Pm-3m SrTiO3(110) on P-4m2 AlInP2(100) [zincblende (110)] was studied in r²SCAN+rVV10 with HSE06 band edges, where its barrier height for holes going from SrTiO$_3$ to AlInP$_2$ equals -3.15 eV and its barrier height for electrons going from AlInP$_2$ to SrTiO$_3$ equals -2.00 eV. Within r²SCAN+rVV10, Bi$_2$ZnCaSr in Cmc2$_1$ is found to have an electron density-of-states effective mass of 0.43 m0, an effective density of states at the conduction band edge at 300 K of 7e+18 cm^-3, an energy of the next conduction band above the lowest one of 0.58 eV, a valence-band hole effective mass of 0.25 m0, a m$_h$* (DOS) of 0.50 m0 and a N$_v$ at 300 K of 9e+18 cm^-3.